Simulation summary

Crystal; Symmetry; System; Functional; Remark; Result; experimental value
AgZn2GaTe4; I-42m; -; r2SCAN+rVV10; -; total magnetic moment per atom 0.00 μB/atom; -
PdPt2Au9; P4/mmm; -; r2SCAN meta-GGA; -; "interband imaginary permittivity ε″ at 0.5 eV 7.1; interband imaginary permittivity ε″ at 0.75 eV 8.2; interband imaginary permittivity ε″ at 1 eV 18; interband imaginary permittivity ε″ at 1.25 eV 22; interband imaginary permittivity ε″ at 1.5 eV 21; interband imaginary permittivity ε″ at 2 eV 13"; -
Sr2YAg5S6; C2/m; Sr on Ag's site, site 2a at 0 0 0; r2SCAN with HSE06 band edges; further charges may be stable; "(-/+) thermodynamic transition level above the valence band edge 2.15 eV; (-/+) thermodynamic transition level below the conduction band edge 0.14 eV"; -
rambergite (MnS); -; -; r2SCAN meta-GGA; -; formation energy -1.12 eV per atom; MnS (amorphous): formation enthalpy -51.1 kcal/mol (298 K, precipitated, pink)